Compound  Space group  System  Method  Remark  Result
cubic Ga1 Ni1 Pd1 Ti1  F-43m  -  MS-B86bl  -  density of states within about 0.2 eV of the Fermi level 0.791 states/eV per atom; mean Fermi velocity 3.099 10⁵ m/s
2H-WSe<sub>2</sub>  -  Re–vacancy complex (ReW–VW)  HSE06  another spin is within 0.1 eV  net spin moment (charge 0) 1 μB; net spin moment (charge -1) 2 μB
trigonal Ca1 O6 Ru1 V1  P-31c  -  r2SCAN  -  electron effective mass 7.70 electron masses
BaZn6Ge2  P4/mmm  -  r2SCAN  -  resistivity times mean free path along worst axis 20.2 ×10⁻¹⁶ Ω m²
La6Ir3O  Cmc21  -  r2SCAN  -  electrons per atom (filled shells, La 5d) 2.0; band centre from the Fermi level (filled shells, La 5d) -2.28 eV; electrons per atom (filled shells, La 4f) 0.2; band centre from the Fermi level (filled shells, La 4f) -2.42 eV; electrons per atom (filled shells, Ir 5d) 8.0; band centre from the Fermi level (filled shells, Ir 5d) -2.61 eV
tetragonal Ba<sub>2</sub>YTaO<sub>6</sub>  -  antisite Ta on the Y sublattice (TaY), optimal growth conditions for forming the defect  r2SCAN with HSE06 band edges  -  formation energy with Fermi level in mid gap -3.26 eV
tetragonal Nb1 O8 V7  I-42m  -  HSE06  -  formation energy -2.30 eV per atom
monoclinic Ir1 Pt2 V3  C2/m  -  PET-OMat-S (machine-learned potential)  -  formation energy -0.55 eV per atom
Nb2CuIn  P4/mmm  -  r2SCAN  -  states at the Fermi level 0.81 per eV per atom
monoclinic Ge1 Li4 Mn1 O6  C2  -  HSE06  -  calculated band gap 4.33 eV
trigonal Au1 Bi2 Zr6  P31m  neutral interstitial H (H<sub>i</sub>), 27-atom supercell  r2SCAN  -  largest shift of a host atom 0.076 Å
Ba3AgBiO6  R-3c  (11-20) surface, ending in Ba2O2 over Ba  r2SCAN  -  outer atoms move out from slab middle (O) 0.10 Å; outer atoms move out from slab middle (Ba) -0.19 Å